Simulation summary

With r2SCAN, we obtain for CaMn4Ge6 [I-42m] a Mn 3d PDOS per atom integrated over occupied states of 5.8, an occupied Mn 3d band center relative to the Fermi level of -2.67 eV, a Ge 4s PDOS per atom integrated over occupied states of 1.6, an occupied Ge 4s band center relative to the Fermi level of -8.68 eV, a Ge 4p PDOS per atom integrated over occupied states of 2.9 and an occupied Ge 4p band center relative to the Fermi level of -3.28 eV.

With r²SCAN+U, we obtain for CuFeO₅P [#62] a Cu 3d PDOS per atom integrated over occupied states of 9.2, a band center ε_3d − E_VBM of occupied Cu states of -1.99 eV, a Fe 3d PDOS per atom integrated over occupied states of 5.6, a band center ε_3d − E_VBM of occupied Fe states of -6.32 eV, a P 3p PDOS per atom integrated over occupied states of 1.0 and a band center ε_3p − E_VBM of occupied P states of -6.27 eV.

With r2SCAN, we obtain for YCu2In [Pmma] an In 5p PDOS per atom integrated over occupied states of 2.5 and an occupied In 5p band center relative to the Fermi level of -2.64 eV.

Calculations on Tl2AgCuF8 [P-1] with r²SCAN+U yield a Cu 3d PDOS per atom integrated over occupied states of 9.1, an occupied Cu 3d band center relative to the Fermi level of -4.96 eV, a F 2p PDOS per atom integrated over occupied states of 5.6 and an occupied F 2p band center relative to the Fermi level of -4.96 eV.

Calculations on Mn5Co6As [Immm] with r2SCAN yield a Mn 3d PDOS per atom integrated over occupied states of 5.7, an occupied Mn 3d band center relative to the Fermi level of -2.19 eV, a Co 3d PDOS per atom integrated over occupied states of 7.9, an occupied Co 3d band center relative to the Fermi level of -1.89 eV, an As 4s PDOS per atom integrated over occupied states of 1.6 and an occupied As 4s band center relative to the Fermi level of -12.58 eV.

Calculations on IrV₂C [#194] with r2SCAN yield a V 3d PDOS per atom integrated over occupied states of 3.9, an occupied V 3d band center relative to the Fermi level of -2.90 eV, an Ir 5d PDOS per atom integrated over occupied states of 7.8, an occupied Ir 5d band center relative to the Fermi level of -3.46 eV, a C 2p PDOS per atom integrated over occupied states of 3.3 and an occupied C 2p band center relative to the Fermi level of -4.79 eV.

With r2SCAN, we obtain for Pt₂RhMo [#119] a Mo 4d PDOS per atom integrated over occupied states of 5.1, an occupied Mo 4d band center relative to the Fermi level of -3.24 eV, a Rh 4d PDOS per atom integrated over occupied states of 8.2, an occupied Rh 4d band center relative to the Fermi level of -2.96 eV, a Pt 5d PDOS per atom integrated over occupied states of 8.8 and an occupied Pt 5d band center relative to the Fermi level of -4.00 eV.

Calculations on Hf3Ru4Sb [R-3m] with r2SCAN yield a Sb 5p PDOS per atom integrated over occupied states of 3.3 and an occupied Sb 5p band center relative to the Fermi level of -5.41 eV.

Calculations on GaZn₃V₁₂ [#47] with r2SCAN yield a Ga 4p PDOS per atom integrated over occupied states of 2.8 and an occupied Ga 4p band center relative to the Fermi level of -2.97 eV.

With r2SCAN, we obtain for Bi₃In₃Y₁₀ [#189] a Bi 6s PDOS per atom integrated over occupied states of 1.6, an occupied Bi 6s band center relative to the Fermi level of -11.47 eV, a Bi 6p PDOS per atom integrated over occupied states of 3.7 and an occupied Bi 6p band center relative to the Fermi level of -3.07 eV.

With r2SCAN, we obtain for Sm2Mo3O12 [C2/c] a Sm 5d PDOS per atom integrated over occupied states of 1.1, a band center ε_5d − E_VBM of occupied Sm states of -2.86 eV, a Mo 4d PDOS per atom integrated over occupied states of 3.4, a band center ε_4d − E_VBM of occupied Mo states of -3.77 eV, an O 2p PDOS per atom integrated over occupied states of 4.7 and a band center ε_2p − E_VBM of occupied O states of -1.99 eV.

With r2SCAN, we obtain for TaLuB₄ [#71] a Lu 5d PDOS per atom integrated over occupied states of 2.4, an occupied Lu 5d band center relative to the Fermi level of -4.75 eV, a Lu 4f PDOS per atom integrated over occupied states of 13.9, an occupied Lu 4f band center relative to the Fermi level of -4.13 eV, a Ta 5d PDOS per atom integrated over occupied states of 3.8 and an occupied Ta 5d band center relative to the Fermi level of -3.97 eV.

Calculations on C₁₈H₁₁BF₅NO [#2] with r²SCAN+rVV10 yield an O 2p PDOS per atom integrated over occupied states of 4.6, a band center ε_2p − E_VBM of occupied O states of -4.99 eV, a N 2p PDOS per atom integrated over occupied states of 3.6, a band center ε_2p − E_VBM of occupied N states of -6.14 eV, a F 2p PDOS per atom integrated over occupied states of 5.3 and a band center ε_2p − E_VBM of occupied F states of -5.71 eV.

Calculations on TlRbSO₄ [#63] with r2SCAN yield a S 3p PDOS per atom integrated over occupied states of 1.2, a band center ε_3p − E_VBM of occupied S states of -6.34 eV, an O 2p PDOS per atom integrated over occupied states of 4.9 and a band center ε_2p − E_VBM of occupied O states of -3.11 eV.

With r2SCAN, we obtain for GaRuFeMn [#8] a Ga 4s PDOS per atom integrated over occupied states of 1.2, an occupied Ga 4s band center relative to the Fermi level of -7.43 eV, a Ga 4p PDOS per atom integrated over occupied states of 2.6 and an occupied Ga 4p band center relative to the Fermi level of -3.69 eV.

Calculations on C₁₆H₁₇NO [#7] with r²SCAN+rVV10 yield a C 2p PDOS per atom integrated over occupied states of 2.9, a band center ε_2p − E_VBM of occupied C states of -4.53 eV, a H 1s PDOS per atom integrated over occupied states of 0.7, a band center ε_1s − E_VBM of occupied H states of -5.25 eV, an O 2p PDOS per atom integrated over occupied states of 4.7 and a band center ε_2p − E_VBM of occupied O states of -3.03 eV.

Calculations on Fe₅Zr₂B₄ [#69] with r2SCAN yield a Zr 4d PDOS per atom integrated over occupied states of 3.0, an occupied Zr 4d band center relative to the Fermi level of -2.70 eV, a Fe 3d PDOS per atom integrated over occupied states of 6.8, an occupied Fe 3d band center relative to the Fermi level of -2.70 eV, a B 2p PDOS per atom integrated over occupied states of 2.7 and an occupied B 2p band center relative to the Fermi level of -3.80 eV.

With r2SCAN, we obtain for SnInPd₂Sr [#129] a Sn 5s PDOS per atom integrated over occupied states of 1.5, an occupied Sn 5s band center relative to the Fermi level of -7.63 eV, a Sn 5p PDOS per atom integrated over occupied states of 3.0 and an occupied Sn 5p band center relative to the Fermi level of -2.75 eV.

Calculations on C₁₉H₁₅NO₂ [#2] with r²SCAN+rVV10 yield a N 2p PDOS per atom integrated over occupied states of 3.4 and a band center ε_2p − E_VBM of occupied N states of -6.02 eV.

Calculations on In₃Ni₂Sr₃ [#63] with r2SCAN yield a Ni 3d PDOS per atom integrated over occupied states of 9.0, an occupied Ni 3d band center relative to the Fermi level of -1.37 eV, an In 5s PDOS per atom integrated over occupied states of 1.5, an occupied In 5s band center relative to the Fermi level of -5.40 eV, an In 5p PDOS per atom integrated over occupied states of 2.7 and an occupied In 5p band center relative to the Fermi level of -1.79 eV.

With r²SCAN+rVV10, we obtain for Sn₂KCsSb₂ [#156] a Cs 5p PDOS per atom integrated over occupied states of 5.9, a band center ε_5p − E_VBM of occupied Cs states of -10.13 eV, a K 3p PDOS per atom integrated over occupied states of 6.0, a band center ε_3p − E_VBM of occupied K states of -15.14 eV, a Sn 5s PDOS per atom integrated over occupied states of 1.6 and a band center ε_5s − E_VBM of occupied Sn states of -6.99 eV.

Calculations on CsRb2AsCl6 [P21/c] with r²SCAN+rVV10 yield an As 4p PDOS per atom integrated over occupied states of 2.2, a Cl 3p PDOS per atom integrated over occupied states of 5.6 and a band center ε_3p − E_VBM of occupied Cl states of -1.73 eV.

Calculations on CoTm₂Ge₂ [#12] with r2SCAN yield a Tm 5d PDOS per atom integrated over occupied states of 2.1, an occupied Tm 5d band center relative to the Fermi level of -2.61 eV, a Co 3d PDOS per atom integrated over occupied states of 7.9, an occupied Co 3d band center relative to the Fermi level of -1.59 eV, a Ge 4s PDOS per atom integrated over occupied states of 1.3 and an occupied Ge 4s band center relative to the Fermi level of -9.01 eV.

With r2SCAN, we obtain for Y₂GeSi [#26] a Si 3p PDOS per atom integrated over occupied states of 2.9 and an occupied Si 3p band center relative to the Fermi level of -2.88 eV.

With r2SCAN, we obtain for RhCoMnGe [#216] a Mn 3d PDOS per atom integrated over occupied states of 5.7, an occupied Mn 3d band center relative to the Fermi level of -2.60 eV, a Co 3d PDOS per atom integrated over occupied states of 7.9, an occupied Co 3d band center relative to the Fermi level of -2.03 eV, a Rh 4d PDOS per atom integrated over occupied states of 8.4 and an occupied Rh 4d band center relative to the Fermi level of -3.23 eV.

With r2SCAN, we obtain for Mn₂Ra₂OSe₂F₂ [#139] a Mn 3d PDOS per atom integrated over occupied states of 5.3, a band center ε_3d − E_VBM of occupied Mn states of -3.10 eV, an O 2p PDOS per atom integrated over occupied states of 5.2, a band center ε_2p − E_VBM of occupied O states of -4.03 eV, a Se 4p PDOS per atom integrated over occupied states of 5.3 and a band center ε_4p − E_VBM of occupied Se states of -2.81 eV.

With r2SCAN, we obtain for ThIrAl [P-62m] a Th 6d PDOS per atom integrated over occupied states of 2.8, an occupied Th 6d band center relative to the Fermi level of -2.89 eV, a Th 5f PDOS per atom integrated over occupied states of 0.6, an occupied Th 5f band center relative to the Fermi level of -2.04 eV, an Ir 5d PDOS per atom integrated over occupied states of 7.9 and an occupied Ir 5d band center relative to the Fermi level of -2.99 eV.

With r²SCAN+U, we obtain for Cs2TlCuF6 [I4/mmm] a Cs 5p PDOS per atom integrated over occupied states of 5.9, a band center ε_5p − E_VBM of occupied Cs states of -6.98 eV, a Tl 6s PDOS per atom integrated over occupied states of 1.3, a band center ε_6s − E_VBM of occupied Tl states of -3.95 eV, a Tl 6p PDOS per atom integrated over occupied states of 0.5 and a band center ε_6p − E_VBM of occupied Tl states of -5.31 eV.

With r2SCAN, we obtain for SrNi5P2 [Immm] a Ni 3d PDOS per atom integrated over occupied states of 8.9, an occupied Ni 3d band center relative to the Fermi level of -2.11 eV, a P 3p PDOS per atom integrated over occupied states of 4.0 and an occupied P 3p band center relative to the Fermi level of -5.25 eV.

Calculations on Cd4ZnS5 [R3m] with r2SCAN yield a Cd 4d PDOS per atom integrated over occupied states of 10, a band center ε_4d − E_VBM of occupied Cd states of -7.61 eV, a Zn 3d PDOS per atom integrated over occupied states of 10, a band center ε_3d − E_VBM of occupied Zn states of -6.07 eV, a S 3p PDOS per atom integrated over occupied states of 5.2 and a band center ε_3p − E_VBM of occupied S states of -2.11 eV.

Calculations on ZnPdSr₃ [#11] with r2SCAN yield a Pd 4d PDOS per atom integrated over occupied states of 9.7, an occupied Pd 4d band center relative to the Fermi level of -2.90 eV, a Zn 3d PDOS per atom integrated over occupied states of 10 and an occupied Zn 3d band center relative to the Fermi level of -7.41 eV.

Calculations on ZnMg₂Ca [#129] with r2SCAN yield a Zn 3d PDOS per atom integrated over occupied states of 10 and an occupied Zn 3d band center relative to the Fermi level of -7.32 eV.